{"formula": "CrInMgO4", "sg": "P4122", "xc": "r²SCAN+U", "total magnetic moment per atom [μ_B/atom]": 0.00}
{"formula": "Ba2CaO6Pd", "sg": "Fm-3m", "xc": "r2SCAN", "total magnetic moment per atom [μ_B/atom]": 0.20}
{"formula": "NdTb3Zn2", "sg": "P21/m", "xc": "r2SCAN", "remark": "4f moments left out", "total magnetic moment per atom [μ_B/atom]": 0.00}
{"formula": "B4CdHf3", "sg": "P3m1", "xc": "r2SCAN", "total magnetic moment per atom [μ_B/atom]": 0.00}
{"formula": "Sr3Cu2Fe2O5S2", "sg": "I4/mmm", "case": "+2% biaxial strain in the (001) plane, other dimensions held", "xc": "r2SCAN", "total magnetic moment per atom [μ_B/atom]": 0.68}
{"formula": "H6SnTi", "sg": "Fm-3m", "xc": "r²SCAN+SOC", "total magnetic moment per atom [μ_B/atom]": 0.25}
{"formula": "Ca2CoGa6", "sg": "P-3m1", "xc": "r2SCAN", "total magnetic moment per atom [μ_B/atom]": 0.00}
{"formula": "Cs4F7Pu", "sg": "C2/m", "xc": "r²SCAN+U", "total magnetic moment per atom [μ_B/atom]": 0.42}
{"formula": "Al2IrTi8", "sg": "Immm", "xc": "r2SCAN", "total magnetic moment per atom [μ_B/atom]": 0.00}
{"formula": "Cu2Sb-type MnAlGe", "sg": "P4/nmm", "xc": "HSE06", "total magnetic moment per atom [μ_B/atom]": 1.19, "experiment": "saturation moment per atom = 0.567 μB (Cu2Sb type)"}
{"formula": "GaMnNi6", "sg": "P4/mmm", "xc": "PBEsol", "total magnetic moment per atom [μ_B/atom]": 0.60}
{"formula": "Fe6GaTl", "sg": "P4/mmm", "xc": "LDA", "total magnetic moment per atom [μ_B/atom]": 1.70}
{"formula": "Ac3S7U", "sg": "Cmcm", "xc": "r²SCAN+rVV10", "total magnetic moment per atom [μ_B/atom]": 0.00}
{"formula": "Se2SrTl2", "sg": "R-3m", "xc": "HSE06+D3", "total magnetic moment per atom [μ_B/atom]": 0.00}
{"formula": "Sr8MgZn2", "sg": "C2/m", "xc": "r2SCAN", "total magnetic moment per atom [μ_B/atom]": 0.00}
{"formula": "Fe3Pt12Ga", "sg": "P4/mmm", "xc": "r2SCAN", "total magnetic moment per atom [μ_B/atom]": 0.00}